[PET-OMat-S (machine-learned potential)] MgBeC2N4 in C222: cell volume (16 atoms) = 189.3 Å³, volume per atom = 11.83 Å³
[DFT-PBEsol] CaC2-type barium dioxide: volume of the conventional unit cell (Z = 2) = 96.18 Å³
[DFT (r2SCAN)] Ni3CdZn2 in P4/mmm: unit cell volume = 151.1 Å³, number of atoms in the cell = 12
[DFT (LDA)] niobium monophosphide in I41md: volume of the unit cell (8 atoms) = 123.0 Å³
[r2SCAN+rVV10] cubic hafnium(IV) oxide: cell volume V = 126.9 Å³, number of formula units Z = 4, volume per atom = 10.57 Å³
[r2SCAN+rVV10] Rb3Bi2Br9 in P1: unit cell volume = 543.3 Å³, number of atoms in the cell = 14, volume per atom = 38.81 Å³
[DFT (r2SCAN)] DyCuAs2 in P4/nmm: unit cell volume (Z = 2) = 148.3 Å³
[DFT (r2SCAN)] LiLa2RhO6 in P21/c: conventional cell volume (Z = 2) = 242.8 Å³, volume per atom = 12.14 Å³